DFT results

| Formula | Space group | Functional | Remark | Result |
|---|---|---|---|---|
| N6TiW3 | P63/mcm, no. 193 | DFT (r2SCAN) | - | density ρ 10.24 g/cm3; E_coh 6.46 eV atom⁻¹; N(E_F) 0.14 per eV per atom |
| Au2Al3Si5 | P-3m1 | DFT (r2SCAN) | - | density ρ 5.24 g/cm3; formation energy ΔE_cp relative to the most competing phases 67 meV per atom; E_coh 4.26 eV atom⁻¹; N(E_F) 0.18 per eV per atom |
| CrGa3Ru4 | I4/mmm, no. 139 | DFT-PBEsol | - | density ρ 10.51 g/cm3; N(E_F) 1.03 per eV per atom |
| BiCl6Er | Amm2, no. 38 | r²SCAN+rVV10 | - | density ρ 5.09 g/cm3; formation energy ΔE_cp relative to the most competing phases 5 meV per atom |
| Mo–Zr glass (52 at.% Mo and 48 at.% Zr) | - | DFT (r2SCAN) | a learned potential made the glass | density ρ 8.048 g/cm3; average coordination number 12.683; average bond length 3.048 Å; E_form 0.163 eV atom⁻¹ |
| GaO2Y | P3m1, no. 156 | DFT (r2SCAN) | - | density ρ 5.54 g/cm3; formation energy ΔE_cp relative to the most competing phases 89 meV per atom; E_coh 5.95 eV atom⁻¹; N(E_F) 0.07 per eV per atom |
| La2O | R-3m, no. 166 | DFT (r2SCAN) | - | density ρ 6.28 g/cm3; formation energy ΔE_cp relative to the most competing phases 156 meV per atom; E_coh 5.46 eV atom⁻¹ |
| CrFeGe | I4/mmm, no. 139 | DFT (r2SCAN) | - | density ρ 6.98 g/cm3; formation energy ΔE_cp relative to the most competing phases 15 meV per atom; E_coh 4.04 eV atom⁻¹; N(E_F) 0.35 per eV per atom |
| Ge–Si–Se glass (33 at.% Ge, 34 at.% Si and 33 at.% Se) | - | r²SCAN+rVV10 | a learned potential made the glass | density ρ 3.982 g/cm3; elastic modulus (E) 51.813 GPa; average coordination number 3.327; average bond length 2.396 Å; E_form -0.048 eV atom⁻¹ |
| In3N | P3m1, no. 156 | DFT (r2SCAN) | - | density ρ 6.96 g/cm3; E_coh 2.96 eV atom⁻¹; N(E_F) 0.20 per eV per atom |
| Ca3Mn5O18Sr3Ti | I-4, no. 82 | r²SCAN+U | - | density ρ 5.09 g/cm3; formation energy ΔE_cp relative to the most competing phases 38 meV per atom |
| Ga3N4Y | P3m1, no. 156 | DFT (r2SCAN) | - | density ρ 5.92 g/cm3; formation energy ΔE_cp relative to the most competing phases 139 meV per atom; E_coh 4.81 eV atom⁻¹ |
| AlCrNiO4 | Imma, no. 74 | r²SCAN+U | - | density ρ 4.92 g/cm3; formation energy ΔE_cp relative to the most competing phases 4 meV per atom |
| BaMg3O12P2S | P-3, no. 147 | r²SCAN+rVV10 | - | density ρ 3.71 g/cm3; E_coh 5.44 eV atom⁻¹ |
| Ba5SrAg2 | Immm | DFT (r2SCAN) | - | density ρ 3.99 g/cm3 |
| AlBOx glass (Al:B = 54:46) | - | r²SCAN+rVV10 | a learned potential made the glass | density ρ 2.578 g/cm3; elastic modulus (E) 93.940 GPa; cation coordination number (mean) 3.904; average bond length 1.653 Å; E_form -2.884 eV atom⁻¹ |